Crystal, Symmetry, Functional, Mean atomic volume [A^3/atom]
CaZnAl3, I-4m2, DFT (r2SCAN), 20